Calculated properties

According to PBEsol, Zn<sub>2</sub>CdHg<sub>3</sub>O<sub>6</sub> (space group P1, no. 1) has a cell volume of 180.2 Å³ and a number of formula units Z of 1.
At the PBEsol level, niobium pentafluoride (space group C2/m, no. 12) (remark: it relaxed far from the starting structure) shows a unit-cell volume (Z = 8) of 905.8 Å³.
At the r2SCAN level, Bi<sub>2</sub>Sn<sub>2</sub>Te<sub>5</sub> (space group P-3m1, no. 164) shows a cell volume V (Z = 1) of 312.0 Å³.
According to MACE-MPA-0 (machine-learned potential), Fe<sub>5</sub>O<sub>8</sub> (space group C2/m, no. 12) has a conventional cell volume of 288.9 Å³ and a number of formula units Z of 2.
According to rev-vdW-DF2, Ta<sub>3</sub>Ge<sub>4</sub>Si<sub>2</sub> (space group C2, no. 5) has a unit cell volume (Z = 2) of 286.7 Å³.
According to PBE, SnGeSi6 (space group R3m) has a unit cell volume (hexagonal axes) of 539.1 Å³ and a number of formula units Z of 3.
At the SevenNet-0 (machine-learned potential) level, FeGa<sub>2</sub> (space group Fddd, no. 70) shows a unit cell volume of 320.5 Å³ and a number of formula units Z of 8.
According to r2SCAN, FeTa<sub>3</sub>N<sub>6</sub> (space group P-1, no. 2) has a cell volume V of 989.6 Å³, a number of formula units Z of 8 and a volume per atom of 12.37 Å³.
According to PBE, CaRuO<sub>2</sub>S (space group P4/mmm, no. 123) has a volume of the conventional unit cell (Z = 1) of 75.49 Å³.
According to r2SCAN, AuCuZn4 (space group C2/m) has a unit-cell volume (Z = 2) of 168.6 Å³ and a volume per atom of 14.05 Å³.
According to PBE0, LaNi<sub>12</sub>B<sub>6</sub> (space group Cmc2<sub>1</sub>, no. 36) has a unit cell volume (Z = 4) of 766.8 Å³.
At the r2SCAN level, Ta2TiIr (space group Fm-3m) shows a cell volume V of 258.8 Å³, a number of atoms in the cell of 16 and a volume per atom of 16.18 Å³.
At the r²SCAN+rVV10 level, Pd<sub>2</sub>RhSe<sub>6</sub> (space group C2/m, no. 12) shows a volume of the conventional unit cell of 385.9 Å³, a number of formula units Z of 2 and a volume per atom of 21.44 Å³.
According to PBEsol, TiCu7Au2 (space group C2/m) has a cell volume (20 atoms) of 260.0 Å³.
According to MACE-MPA-0 (machine-learned potential), Ti<sub>3</sub>Co<sub>2</sub>PdSi<sub>3</sub> (space group Amm2, no. 38) has a cell volume V (Z = 2) of 245.0 Å³ and a volume per atom of 13.61 Å³.
According to r²SCAN-L, vanadium monoselenide (space group P6<sub>3</sub>/mmc, no. 194) (remark: not the ground state) has a volume of the unit cell of 75.60 Å³, a number of atoms in the cell of 4 and a volume per atom of 18.90 Å³.
At the r2SCAN level, Pd<sub>8</sub>Be<sub>7</sub>Zn (space group Pm-3m, no. 221) shows a unit cell volume (Z = 1) of 184.5 Å³.
According to r2SCAN, Mn<sub>2</sub>FeP (space group I-4, no. 82) has a unit-cell volume of 394.2 Å³ and a number of atoms in the cell of 32.
At the N12 level, FeCo4Pd (space group P2/m) shows a cell volume of 68.70 Å³ and a number of formula units Z of 1.
At the r²SCAN+U level, Na<sub>4</sub>Ni<sub>5</sub>Nb<sub>2</sub>O<sub>12</sub> (space group P2, no. 3) shows a unit-cell volume of 248.6 Å³ and a number of formula units Z of 1.
According to SevenNet-0 (machine-learned potential), In2PAs (space group P3m1) has a unit cell volume (12 atoms) of 334.5 Å³ and a volume per atom of 27.88 Å³.
At the SevenNet-l3i5 (machine-learned potential) level, Ta<sub>14</sub>MoW (space group Cmmm, no. 65) shows a conventional cell volume (32 atoms) of 577.7 Å³.
At the r2SCAN level, TiMnP (space group Pnma, no. 62) shows a conventional cell volume of 155.0 Å³ and a number of atoms in the cell of 12.
At the r²SCAN+rVV10 level, Th<sub>3</sub>Zr<sub>2</sub>BBi<sub>3</sub> (space group P6<sub>3</sub>/mcm, no. 193) shows a unit cell volume of 458.8 Å³, a number of atoms in the cell of 18 and a volume per atom of 25.49 Å³.
At the PBE level, TaNbP<sub>2</sub> (space group Imm2, no. 44) shows a unit cell volume of 127.5 Å³, a number of formula units Z of 2 and a volume per atom of 15.93 Å³.
According to PBEsol, Ir4SbAs3Te4 (space group Cm) has a cell volume of 502.8 Å³, a number of formula units Z of 2 and a volume per atom of 20.95 Å³.
According to r²SCAN+U, RbFeIO6 (space group P312) has a volume of the conventional unit cell of 144.5 Å³ and a number of atoms in the cell of 9.
According to HSE06, CuNi<sub>3</sub>O<sub>4</sub> (space group Cmmm, no. 65) has a volume of the conventional unit cell (Z = 2) of 148.2 Å³.
At the BLYP level, YAgO (space group P4/nmm, no. 129) shows a unit-cell volume (Z = 2) of 117.5 Å³.
At the r²SCAN+U level, Co(VO)<sub>2</sub>(PO<sub>4</sub>)<sub>2</sub> (space group P2<sub>1</sub>/c, no. 14) shows a unit cell volume (30 atoms) of 339.3 Å³.
At the r²SCAN+U level, Fe<sub>2</sub>AlMoO<sub>6</sub> (space group P1, no. 1) shows a unit cell volume of 103.2 Å³ and a number of formula units Z of 1.
At the r2SCAN level, Mg<sub>2</sub>MoN<sub>3</sub> (space group C2/c, no. 15) shows a volume of the unit cell of 282.0 Å³ and a number of atoms in the cell of 24.